Q: What does r²SCAN give for AmAt2·2H2O (C2/c, #15)?
A: The formation energy relative to the convex hull is 26 meV atom⁻¹, the ρ is 7.08 g/cm³ and the spin-orbit-corrected formation energy per atom is -1.090 eV atom⁻¹.

Q: What does r²SCAN+rVV10 give for strontium selenogallate (SrGa2Se4) (I422, #97)?
A: The formation energy relative to the convex hull is 20 meV atom⁻¹, the cohesive energy is 3.90 eV atom⁻¹ and the ρ is 4.88 g/cm³.

Q: What does r²SCAN+rVV10 give for C12H24S4 (P21, #4)?
A: The formation energy relative to the convex hull is 67 meV atom⁻¹, the cohesive energy is 4.15 eV atom⁻¹ and the ρ is 1.33 g/cm³.

Q: What does r²SCAN+rVV10 give for Tl2PbZrTe4 (C2/c, #15)?
A: The formation energy relative to the convex hull is 0.0 meV atom⁻¹, the cohesive energy is 3.64 eV atom⁻¹, the ρ is 7.58 g/cm³ and the spin-orbit-corrected formation energy per atom is -0.610 eV atom⁻¹.

Task: estimate the r²SCAN+U+rVV10 result for CsAgFe2I8 (P-3, #147).
Answer: formation energy relative to the convex hull 38 meV atom⁻¹, ρ 4.87 g/cm³ and spin-orbit-corrected formation energy per atom -0.530 eV atom⁻¹

Q: What does r²SCAN+rVV10 give for C3H5N9 (P-1, #2)?
A: The formation energy relative to the convex hull is 284 meV atom⁻¹, the cohesive energy is 4.48 eV atom⁻¹ and the ρ is 1.73 g/cm³.

Q: What does r²SCAN give for Nd3VO4Se3 (Pm, #6) (remark: 4f levels left out)?
A: The formation energy relative to the convex hull is 135 meV atom⁻¹, the ρ is 6.13 g/cm³ and the total magnetic moment without the 4f contribution is 2 μB per formula unit.

Task: estimate the r²SCAN+rVV10 result for SrAg2Se2 (P-3m1, #164).
Answer: formation energy relative to the convex hull 12 meV atom⁻¹, cohesive energy 3.75 eV atom⁻¹ and ρ 6.29 g/cm³

Q: What does r²SCAN give for Zn3(HPO4)(SeO3)2·H2O (P-1, #2)?
A: The formation energy relative to the convex hull is 0.0 meV atom⁻¹, the cohesive energy is 4.00 eV atom⁻¹ and the ρ is 4.05 g/cm³.

Task: estimate the r²SCAN result for LiCuTe (P4/nmm, #129).
Answer: formation energy relative to the convex hull 39 meV atom⁻¹, cohesive energy 3.18 eV atom⁻¹, ρ 5.73 g/cm³ and spin-orbit-corrected formation energy per atom -0.589 eV atom⁻¹

Task: estimate the r²SCAN+rVV10 result for C7H8Cl2Pt (C2/c).
Answer: formation energy relative to the convex hull 151 meV atom⁻¹, cohesive energy 4.62 eV atom⁻¹, ρ 3.08 g/cm³ and spin-orbit-corrected formation energy per atom -0.094 eV atom⁻¹

Task: estimate the r²SCAN+rVV10 result for ordered K0.5Na2.5Bi (P3m1, #156).
Answer: formation energy relative to the convex hull 22 meV atom⁻¹, cohesive energy 1.95 eV atom⁻¹, ρ 3.65 g/cm³ and spin-orbit-corrected formation energy per atom -0.481 eV atom⁻¹

Task: estimate the r²SCAN+rVV10 result for Ag5AsSe4 (P1).
Answer: formation energy relative to the convex hull 28 meV atom⁻¹, cohesive energy 3.08 eV atom⁻¹ and ρ 6.95 g/cm³

Q: What does r²SCAN give for Ba2AlSn2F11 (P32)?
A: The formation energy relative to the convex hull is 48 meV atom⁻¹, the cohesive energy is 4.93 eV atom⁻¹, the ρ is 4.81 g/cm³ and the spin-orbit-corrected formation energy per atom is -3.433 eV atom⁻¹.

Q: What does r²SCAN+U give for BaCu2(AsO4)2 (P-1, #2)?
A: The formation energy relative to the convex hull is 26 meV atom⁻¹ and the ρ is 4.68 g/cm³.

Task: estimate the r²SCAN result for PbPaF6 (Fm-3m, #225).
Answer: formation energy relative to the convex hull 72 meV atom⁻¹, cohesive energy 5.29 eV atom⁻¹, ρ 4.54 g/cm³ and spin-orbit-corrected formation energy per atom -3.434 eV atom⁻¹